Simulation summary

F (space group R-3m, rhombohedral) / LDA / unit-cell volume (hexagonal axes): 65.89 Å³ / number of atoms in the cell: 6
ZnTe (space group Pm-3n) / r2SCAN+rVV10 / conventional cell volume (Z = 6): 424.2 Å³
CaLa2Cu (space group P4mm, tetragonal) / r²SCAN / conventional cell volume (Z = 1): 124.1 Å³
RuCo2CuRh2Al6 (space group Pmm2, orthorhombic) / r²SCAN / volume of the unit cell (Z = 1): 150.8 Å³
KBaTa2S6 (space group P-3m1, trigonal) / GGA-PBEsol / unit cell volume: 461.8 Å³ / number of atoms in the cell: 20
InSiS3 (space group P-31m, trigonal) / r²SCAN / cell volume (10 atoms): 229.9 Å³
Bi2SbTe2S (space group P-3m1, trigonal) / r2SCAN+rVV10 / volume of the unit cell: 382.4 Å³ / number of formula units Z: 2
Zn4OTeS2 (space group P-42m, tetragonal) / GGA-PBEsol / cell volume: 152.3 Å³ / number of formula units Z: 1
ordered Hf0.25Zr0.75O2 (space group P-4m2, tetragonal) / GGA-PBE / unit-cell volume (12 atoms): 137.0 Å³
gamma-GeTe / LDA (remark: doubtful: this method may have relaxed the cell to another structure than the given one) / unit cell volume (8 atoms): 203.7 Å³
Zr2VGa3 (space group R-3m, rhombohedral) / PET-OMat-S (machine-learned potential) / cell volume (hexagonal axes, Z = 3): 311.4 Å³
LuY3Ag2 (space group P4/mmm, tetragonal) / r²SCAN / cell volume V (Z = 1): 158.3 Å³